Computed values

At the r2SCAN level, Ba₂Pd₄In₃Ga (No. 115) shows a minimum Pd–Ga interatomic distance of 2.68 angstrom, a minimum Pd–In interatomic distance of 2.68 angstrom and a minimum Ba–Pd interatomic distance of 3.48 angstrom.
According to r²SCAN+U, CaVSi₄O₁₁ (No. 33) has a minimum V–O interatomic distance of 1.58 angstrom, a minimum Si–O interatomic distance of 1.59 angstrom and a minimum Ca–O interatomic distance of 2.28 angstrom.
At the r2SCAN level, Zn₈Sb (No. 139) shows a first-neighbor distance r(Zn–Zn) of 2.60 angstrom and a minimum Zn–Sb interatomic distance of 2.95 angstrom.
According to r²SCAN+U, Ba(VO)₂(PO₄)₂ (No. 14) has a minimum P–O interatomic distance of 1.52 angstrom, a minimum V–O interatomic distance of 1.61 angstrom and a minimum Ba–O interatomic distance of 2.71 angstrom.
According to r2SCAN, Y₂Rh₃ZnGa₄ (No. 115) has a minimum Rh–Ga interatomic distance of 2.49 angstrom, a minimum Zn–Ga interatomic distance of 2.51 angstrom and a minimum Y–Rh interatomic distance of 3.06 angstrom.
According to r²SCAN+rVV10, C₃H₄BrN₃O₃Pb (No. 33) has a minimum Pb–N interatomic distance of 2.59 angstrom.
According to r2SCAN, NiPd₅Se₈ (No. 216) has a minimum Ni–Se interatomic distance of 2.34 angstrom and a minimum Pd–Se interatomic distance of 2.44 angstrom.
At the r2SCAN level, TaCo₂Zn (No. 225) shows a minimum Co–Zn interatomic distance of 2.56 angstrom and a minimum Ta–Co interatomic distance of 2.56 angstrom.
At the r²SCAN+U level, NiP₄O₁₁ (nickel ultraphosphate) (No. 2) shows a minimum P–O interatomic distance of 1.45 angstrom and a minimum Ni–O interatomic distance of 1.98 angstrom.
According to r²SCAN+rVV10, Sn₄GeSe₅ (No. 79) has a minimum Ge–Se interatomic distance of 2.58 angstrom and a minimum Sn–Se interatomic distance of 2.84 angstrom.
At the r²SCAN+rVV10 level, CsCdIn₂Cl₅ (No. 140) shows a minimum Cd–Cl interatomic distance of 2.47 angstrom, a minimum In–Cl interatomic distance of 3.04 angstrom and a minimum Cs–Cl interatomic distance of 3.50 angstrom.
At the r2SCAN level, MoNiRh₂ (No. 59) shows a minimum Mo–Rh interatomic distance of 2.60 angstrom and a minimum Ni–Rh interatomic distance of 2.61 angstrom.
According to r2SCAN, La₂Mg₄FePt (No. 38) has a minimum Mg–Fe interatomic distance of 2.81 angstrom, a minimum Mg–Pt interatomic distance of 2.81 angstrom, a minimum La–Fe interatomic distance of 2.86 angstrom and a minimum La–Pt interatomic distance of 2.96 angstrom.
According to r2SCAN, YSi₃ (No. 63) has a first-neighbor distance r(Si–Si) of 2.35 angstrom and a minimum Y–Si interatomic distance of 2.91 angstrom.
At the r²SCAN+U level, BeMoF₅ (No. 15) shows a minimum Be–F interatomic distance of 1.54 angstrom and a minimum Mo–F interatomic distance of 2.06 angstrom.
At the r2SCAN level, Sc₂Hf₃Fe₂ (No. 12) shows a minimum Hf–Fe interatomic distance of 2.60 angstrom and a minimum Sc–Fe interatomic distance of 2.67 angstrom.
According to r2SCAN, Cr₅MnCo₆ (No. 65) has a minimum Cr–Co interatomic distance of 2.44 angstrom and a minimum Mn–Co interatomic distance of 2.46 angstrom.
At the r²SCAN+U level, Gd₃VO₅(OH)₃ (No. 11) shows a minimum O–H interatomic distance of 0.96 angstrom, a minimum V–O interatomic distance of 1.70 angstrom and a minimum Gd–O interatomic distance of 2.26 angstrom.
According to r²SCAN+rVV10, Ba₈NiAu₂ (No. 12) has a minimum Ba–Ni interatomic distance of 3.01 angstrom and a minimum Ba–Au interatomic distance of 3.21 angstrom.
According to r2SCAN, LuUCu₄Si₄ (No. 123) has a first-neighbor distance r(Si–Si) of 2.33 angstrom, a minimum Cu–Si interatomic distance of 2.34 angstrom, a minimum Lu–Si interatomic distance of 3.02 angstrom and a minimum U–Si interatomic distance of 3.03 angstrom.
At the r2SCAN level, La₆CoRhIr₂ (No. 146) shows a minimum La–Co interatomic distance of 2.78 angstrom, a minimum La–Ir interatomic distance of 2.87 angstrom and a minimum La–Rh interatomic distance of 2.90 angstrom.
At the r2SCAN level, RhIr2O6 (P321) shows a minimum Ir–O interatomic distance of 1.96 angstrom and a minimum Rh–O interatomic distance of 1.97 angstrom.
According to r2SCAN, Ni₂MnIn (No. 225) has a minimum Ni–In interatomic distance of 2.61 angstrom and a minimum Ni–Mn interatomic distance of 2.61 angstrom.
According to r2SCAN, Ce2SeS (R-3m) has a minimum Ce–S interatomic distance of 2.89 angstrom and a minimum Ce–Se interatomic distance of 3.03 angstrom.
According to r2SCAN, NbCoRuAl (F-43m) has a minimum Co–Al interatomic distance of 2.63 angstrom, a minimum Nb–Co interatomic distance of 2.63 angstrom and a minimum Nb–Ru interatomic distance of 2.63 angstrom.
According to r2SCAN, AgBi₃O₂(PO₄)₂ (No. 1) has a minimum P–O interatomic distance of 1.53 angstrom, a minimum Bi–O interatomic distance of 2.16 angstrom and a minimum Ag–O interatomic distance of 2.27 angstrom.
At the r²SCAN+rVV10 level, CsNiP (P-1) shows a minimum Ni–P interatomic distance of 2.21 angstrom and a minimum Cs–P interatomic distance of 3.38 angstrom.
According to r2SCAN, Zn₄P₆N₁₂Se (No. 217) has a minimum P–N interatomic distance of 1.63 angstrom, a minimum Zn–N interatomic distance of 2.02 angstrom and a minimum Zn–Se interatomic distance of 2.45 angstrom.
At the r2SCAN level, TiRh (No. 63) shows a minimum Ti–Rh interatomic distance of 2.51 angstrom.
At the r2SCAN level, La₃Ir₃Si (No. 12) shows a minimum Ir–Si interatomic distance of 2.34 angstrom, a first-neighbor distance r(Ir–Ir) of 2.88 angstrom and a minimum La–Ir interatomic distance of 2.92 angstrom.
At the r2SCAN level, LaCoRh₂Ga₄ (No. 166) shows a minimum Co–Ga interatomic distance of 2.47 angstrom, a minimum Rh–Ga interatomic distance of 2.54 angstrom and a minimum La–Ga interatomic distance of 3.13 angstrom.
According to r2SCAN, ZrNb₄Ru₅ (No. 123) has a minimum Nb–Ru interatomic distance of 2.73 angstrom and a minimum Zr–Ru interatomic distance of 2.81 angstrom.